DFT results

- B2 MgAu: PBEsol + SOC phonon energy below which half of the resistivity at 77 K lies 6.0 meV
- β-molybdenum monoboride in Cmcm, #63: r²SCAN phonon energy below which half of the resistivity at 77 K lies 24 meV
- YAuSn in P63mc, #186: r²SCAN phonon energy below which half of the resistivity at 77 K lies 8.0 meV